Formula & Space group & Theory & Result \\
\hline
rhombohedral FrBiF$_6$ & R$\bar{3}$ & DFT-r2SCAN & mean atoms-in-molecules (AIM) charge on Fr 0.98 e; mean atoms-in-molecules (AIM) charge on Bi 3.01 e; mean atoms-in-molecules (AIM) charge on F -0.66 e \\
tetragonal Ca$_4$PdAg & P4/mcc & DFT-r2SCAN & mean atoms-in-molecules (AIM) charge on Ca 1.11 e; mean atoms-in-molecules (AIM) charge on Pd -2.39 e; mean atoms-in-molecules (AIM) charge on Ag -1.99 e \\
tetragonal Ba$_2$PtAu$_3$Ge$_4$ & P$\bar{4}$m2 & DFT-r2SCAN & mean atoms-in-molecules (AIM) charge on Ba 1.32 e; mean atoms-in-molecules (AIM) charge on Pt -0.85 e; mean atoms-in-molecules (AIM) charge on Au -0.81 e; mean atoms-in-molecules (AIM) charge on Ge 0.16 e \\
tetragonal LiLaCl$_4$ & I4$_1$/a & r²SCAN+rVV10 & mean atoms-in-molecules (AIM) charge on Li 0.91 e; mean atoms-in-molecules (AIM) charge on La 2.15 e; mean atoms-in-molecules (AIM) charge on Cl -0.76 e \\
ZrMn6Fe6 & Cm & DFT-r2SCAN & mean atoms-in-molecules (AIM) charge on Zr 1.53 e; mean atoms-in-molecules (AIM) charge on Mn 0.14 e; mean atoms-in-molecules (AIM) charge on Fe -0.39 e \\
TmOsB2 & Pnma & DFT-r2SCAN & mean atoms-in-molecules (AIM) charge on Tm 1.63 e; mean atoms-in-molecules (AIM) charge on Os -0.56 e; mean atoms-in-molecules (AIM) charge on B -0.54 e \\
orthorhombic Bi$_7$O$_6$F$_9$ & Aem2 & DFT-r2SCAN & mean atoms-in-molecules (AIM) charge on Bi 2.09 e; mean atoms-in-molecules (AIM) charge on O -1.25 e; mean atoms-in-molecules (AIM) charge on F -0.79 e \\
Ba3Pt2 & R-3c & DFT-r2SCAN & mean atoms-in-molecules (AIM) charge on Ba 1.11 e; mean atoms-in-molecules (AIM) charge on Pt -1.67 e \\
monoclinic KLiCu$_2$Te$_2$ & C2/m & DFT-r2SCAN & mean atoms-in-molecules (AIM) charge on K 0.81 e; mean atoms-in-molecules (AIM) charge on Li 0.87 e; mean atoms-in-molecules (AIM) charge on Cu 0.15 e; mean atoms-in-molecules (AIM) charge on Te -0.99 e \\
monoclinic C$_{14}$H$_9$NOS & P2$_1$ & r²SCAN+rVV10 & mean atoms-in-molecules (AIM) charge on C 0.11 e; mean atoms-in-molecules (AIM) charge on H 0.09 e; mean atoms-in-molecules (AIM) charge on O -1.18 e; mean atoms-in-molecules (AIM) charge on N -1.27 e; mean atoms-in-molecules (AIM) charge on S 0.11 e \\
SrPtSn2 & Cmcm & DFT-r2SCAN & mean atoms-in-molecules (AIM) charge on Sr 1.42 e; mean atoms-in-molecules (AIM) charge on Pt -1.45 e; mean atoms-in-molecules (AIM) charge on Sn 0.01 e \\
VRu4Ga3 & I4/mmm & DFT-r2SCAN & mean atoms-in-molecules (AIM) charge on V 1.24 e; mean atoms-in-molecules (AIM) charge on Ru -0.68 e; mean atoms-in-molecules (AIM) charge on Ga 0.49 e \\
orthorhombic Sr$_2$TeSe$_5$ & P2$_1$2$_1$2 & r²SCAN+rVV10 & mean atoms-in-molecules (AIM) charge on Sr 1.51 e; mean atoms-in-molecules (AIM) charge on Te 0.88 e; mean atoms-in-molecules (AIM) charge on Se -0.78 e \\
orthorhombic La$_2$MnO$_2$Se$_2$ & Cmc2$_1$ & DFT-r2SCAN & mean atoms-in-molecules (AIM) charge on La 2.03 e; mean atoms-in-molecules (AIM) charge on Mn 1.20 e; mean atoms-in-molecules (AIM) charge on O -1.35 e; mean atoms-in-molecules (AIM) charge on Se -1.28 e \\
trigonal TlInPaBr$_6$ & P$\bar{3}$1c & r²SCAN+rVV10 & mean atoms-in-molecules (AIM) charge on Tl 0.73 e; mean atoms-in-molecules (AIM) charge on In 0.76 e; mean atoms-in-molecules (AIM) charge on Pa 2.31 e; mean atoms-in-molecules (AIM) charge on Br -0.63 e \\
orthorhombic Sr$_3$Ga$_2$Ge$_3$ & Cmcm & DFT-r2SCAN & mean atoms-in-molecules (AIM) charge on Sr 1.32 e; mean atoms-in-molecules (AIM) charge on Ga -0.18 e; mean atoms-in-molecules (AIM) charge on Ge -1.20 e \\
Y8As3Se5 & R-3m & DFT-r2SCAN & mean atoms-in-molecules (AIM) charge on Y 1.75 e; mean atoms-in-molecules (AIM) charge on As -2.03 e; mean atoms-in-molecules (AIM) charge on Se -1.58 e \\
MgNiCo5O12 & P1 & r²SCAN+U+rVV10 & mean atoms-in-molecules (AIM) charge on Mg 1.77 e; mean atoms-in-molecules (AIM) charge on Ni 1.53 e; mean atoms-in-molecules (AIM) charge on Co 1.60 e; mean atoms-in-molecules (AIM) charge on O -0.94 e \\
YPSe & Pnma & DFT-r2SCAN & mean atoms-in-molecules (AIM) charge on Y 1.88 e; mean atoms-in-molecules (AIM) charge on P -0.66 e; mean atoms-in-molecules (AIM) charge on Se -1.22 e \\
HfNi15Zn4 & P4/mmm & DFT-r2SCAN & mean atoms-in-molecules (AIM) charge on Hf 1.58 e; mean atoms-in-molecules (AIM) charge on Ni -0.19 e; mean atoms-in-molecules (AIM) charge on Zn 0.31 e \\
Fe5Ge & Cmmm & DFT-r2SCAN & mean atoms-in-molecules (AIM) charge on Fe 0.08 e; mean atoms-in-molecules (AIM) charge on Ge -0.42 e \\
trigonal GdYO$_2$Se & P3m1 & DFT-r2SCAN & mean atoms-in-molecules (AIM) charge on Gd 2.05 e; mean atoms-in-molecules (AIM) charge on Y 2.14 e; mean atoms-in-molecules (AIM) charge on O -1.42 e; mean atoms-in-molecules (AIM) charge on Se -1.35 e \\
BaPtCuSb2 & P4/nmm & DFT-r2SCAN & mean atoms-in-molecules (AIM) charge on Ba 1.30 e; mean atoms-in-molecules (AIM) charge on Pt -1.10 e; mean atoms-in-molecules (AIM) charge on Cu -0.06 e; mean atoms-in-molecules (AIM) charge on Sb -0.07 e \\
monoclinic K$_2$Tl$_3$InI$_6$ & C2/m & r²SCAN+rVV10 & mean atoms-in-molecules (AIM) charge on K 0.82 e; mean atoms-in-molecules (AIM) charge on Tl 0.59 e; mean atoms-in-molecules (AIM) charge on In 0.63 e; mean atoms-in-molecules (AIM) charge on I -0.68 e \\
p-dichlorobenzene (C$_6$H$_4$Cl$_2$) & P2$_1$/c & r²SCAN+rVV10 & mean atoms-in-molecules (AIM) charge on C 0.03 e; mean atoms-in-molecules (AIM) charge on H 0.09 e; mean atoms-in-molecules (AIM) charge on Cl -0.26 e \\
YScFe4B4 & P4/mmm & DFT-r2SCAN & mean atoms-in-molecules (AIM) charge on Y 1.73 e; mean atoms-in-molecules (AIM) charge on Sc 1.65 e; mean atoms-in-molecules (AIM) charge on Fe 0.12 e; mean atoms-in-molecules (AIM) charge on B -0.96 e \\
ScGa2Ge & P4/mmm & DFT-r2SCAN & mean atoms-in-molecules (AIM) charge on Sc 1.45 e; mean atoms-in-molecules (AIM) charge on Ga -0.32 e; mean atoms-in-molecules (AIM) charge on Ge -0.80 e \\
Y2Mn2C3 & C2/m & DFT-r2SCAN & mean atoms-in-molecules (AIM) charge on Y 1.75 e; mean atoms-in-molecules (AIM) charge on Mn 0.76 e; mean atoms-in-molecules (AIM) charge on C -1.68 e \\
triclinic YPd$_7$Au$_4$ & P$\bar{1}$ & DFT-r2SCAN & mean atoms-in-molecules (AIM) charge on Y 1.76 e; mean atoms-in-molecules (AIM) charge on Pd -0.15 e; mean atoms-in-molecules (AIM) charge on Au -0.18 e \\
Cu2FeO4 & Pm & r²SCAN+U & mean atoms-in-molecules (AIM) charge on Cu 1.31 e; mean atoms-in-molecules (AIM) charge on Fe 1.93 e; mean atoms-in-molecules (AIM) charge on O -1.14 e \\
monoclinic SrMg$_3$Pt & P2$_1$/m & DFT-r2SCAN & mean atoms-in-molecules (AIM) charge on Sr 1.29 e; mean atoms-in-molecules (AIM) charge on Mg 0.65 e; mean atoms-in-molecules (AIM) charge on Pt -3.25 e \\
TlMnInCl4 & P21/m & r²SCAN+U+rVV10 & mean atoms-in-molecules (AIM) charge on Tl 0.76 e; mean atoms-in-molecules (AIM) charge on Mn 1.37 e; mean atoms-in-molecules (AIM) charge on In 0.82 e; mean atoms-in-molecules (AIM) charge on Cl -0.74 e \\